DFT results

| formula | space group | theory | result |
|---|---|---|---|
| TaPd2Se4 | Pbam, #55 | r²SCAN+rVV10 | cell volume 585.5 Å³; number of atoms in the cell 28 |
| Sr3PbH2 | Cmcm, #63 | HSE | unit-cell volume (24 atoms) 662.0 Å³ |
| InGa4AlSb6 | P3m1, #156 | GGA-PBEsol | volume of the unit cell 355.9 Å³; number of formula units Z 1 |
| CdS2O7 | P212121 | r²SCAN | volume of the unit cell (40 atoms) 584.8 Å³ |
| Cd4Ge3SiP8 | P-4, #81 | r²SCAN | volume of the conventional unit cell 354.4 Å³; number of atoms in the cell 16 |
| Ga2BAs3 | Imm2 | LDA | unit cell volume (Z = 2) 226.3 Å³ |
| Ge7Si3 | R3m, #160 | Tersoff (force field) | cell volume V (hexagonal axes, 30 atoms) 654.0 Å³ |
| KEuFe4P4 | P4/mmm, #123 | r²SCAN | conventional cell volume 179.3 Å³; number of atoms in the cell 10 |
| AgPt3O6 | R-3m | r²SCAN | unit cell volume (hexagonal axes) 393.6 Å³; number of formula units Z 3 |
| K2PtS2 | Immm | r²SCAN | unit-cell volume (10 atoms) 242.4 Å³; volume per atom 24.24 Å³ |
| InGaTe3 | Cmc21 | PET-MAD-S 1.6+D3(BJ) (machine-learned potential) | unit cell volume 635.7 Å³; number of atoms in the cell 20; volume per atom 31.79 Å³ |
| AgHF3 | Pnma, #62 | r²SCAN | unit cell volume 237.6 Å³; number of atoms in the cell 20 |
| NiAu3 | P63/mmc | vdW-DF-C09 | volume of the conventional unit cell (Z = 2) 124.5 Å³ |
| BiInS2 | P-1, #2 | r²SCAN | unit cell volume (Z = 4) 439.8 Å³ |
| Lu3TaO7 | C2221, #20 | MACE-MPA-0 (machine-learned potential) | cell volume V 565.4 Å³; number of atoms in the cell 44 |
| α-ferrous sulfate | - | r²SCAN+U | unit-cell volume 279.1 Å³; number of atoms in the cell 24 |